DFT results

Nb3MoCN2 (space group Immm), (100) surface plane, slab thickness = 8.7 Å | WC (remark: doubtful: it includes the strain energy of another functional's geometry) | E_surf 2.0 J/m2
Ac3P2S (space group Immm), (010) surface plane | DFT-PBEsol | E_surf 0.7 J/m2
zinc-blende GeSi, (210) surface plane | DFT-r2SCAN | E_surf 1.4 J/m2
Mg2Cd3TeS4 (space group I-4m2), (100) surface plane | r2SCAN+rVV10 | E_surf 0.6 J/m2
MgTaAs2 (space group P63/mmc), (10-10) surface plane | DFT-r2SCAN | E_surf 1.1 J/m2
CsRb2Hf3Ge3TaO16 (space group Cm), (001) surface plane | DFT-r2SCAN (remark: may be polar) | E_surf 1.0 J/m2
Cu(BF4)F (space group C2/c), (110) surface plane | DFT-r2SCAN | E_surf 0.2 J/m2
Mg4V7Tc5O24 (space group R3), (01-12) surface | DFT-r2SCAN | E_surf 1.5 J/m2
Zn2SiO4 (zinc silicate) (space group I-42m), (101) surface plane, slab thickness = 4.0 Å | DFT-HSE06 | E_surf 0.7 J/m2
LiMgBi (space group Cmmm), (310) surface plane | DFT-r2SCAN (remark: perhaps lowered by a distortion) | E_surf 0.2 J/m2
Ag2GaAlTe4 (space group I-4), (101) surface plane | r2SCAN+rVV10 | E_surf 0.4 J/m2
BiAsO3 (space group P-1), (010) surface | DFT-r2SCAN | E_surf 0.1 J/m2
NaFeO2 (sodium ferrite) (space group R32), (10-11) surface plane | DFT-r2SCAN (remark: may be polar) | E_surf 0.7 J/m2
InSn2Br5 (space group I4/mcm), (301) surface plane | r2SCAN+rVV10 | E_surf 0.2 J/m2
TiSi (space group P213), (110) surface | DFT-r2SCAN | E_surf 1.4 J/m2
Ba2BiInO6 (space group Fm-3m), (311) surface plane | DFT-r2SCAN | E_surf 1.1 J/m2
ZrCoGa (space group P-62m), (20-21) surface plane | DFT-r2SCAN | E_surf 2.0 J/m2
Ba4GaO (space group Pmn21), (110) surface, 12.4 Å film | DFT-r2SCAN | E_surf 0.4 J/m2
GdCoGa5 (space group P4/mmm), (113) surface plane | DFT-r2SCAN | E_surf 1.3 J/m2
CaPbTe2 (space group R-3m), (10-11) surface | r2SCAN+rVV10 | E_surf 0.5 J/m2
LiVTe2 (space group C2/m), (101) surface | DFT-r2SCAN | E_surf 0.3 J/m2
YbBr2 (ytterbium(II) bromide) (space group Pbca), (110) surface plane | DFT-r2SCAN | E_surf 0.3 J/m2
Ca3Mg5Zn10 (space group Cc), (100) surface plane | DFT-r2SCAN | E_surf 0.9 J/m2
Ta2RuCoSi2 (space group R-3m), (11-20) surface plane, slab thickness = 5.9 Å | BEEF-vdW (remark: doubtful: it includes the strain energy of another functional's geometry) | E_surf 2.0 J/m2